DFT results

[optB88-vdW] FeZr₂ (Cmcm): total spin moment = 0.09 μB per formula unit
[r²SCAN] WZr₂C₂P (R3m): total magnetic moment = 0.00 μB/formula unit
[HSE06] GaNi₆Al (P4/mmm): magnetic moment = 2.43 μB per formula unit
[r²SCAN] Ga₈Ir₃Dy₃ (Immm) (remark: 4f moments left out): magnetic moment = 0.00 μB/formula unit
[LDA] Co₄MoTi (P-6m2) (remark: another spin order may be lower): magnetic moment = 1.57 μB/formula unit
[r2SCAN+rVV10] BiTlBa (F-43m): net magnetic moment = 0.00 μB/formula unit
[r²SCAN] CdSrGe₂O₆ (R3): net magnetic moment = 0.00 μB/formula unit
[r²SCAN] Ta₂ZnO₄ (P6₃/mmc): total spin moment = 0.00 μB/formula unit
[PBE+U] MnZnBa₃O₆ (R-3c): magnetic moment per formula unit = 0.00 μB
[r²SCAN] Al₉Ru₂Ba (P6/mmm): total magnetic moment = 0.00 μB/formula unit
[r²SCAN] Al₅Mn₂Zr (I4/mmm): net moment = 5.59 μB/formula unit
[PBEsol+U] CsCl-type AuTm (remark: other calculations of this phase find no net moment): magnetic moment = 1.44 μB per formula unit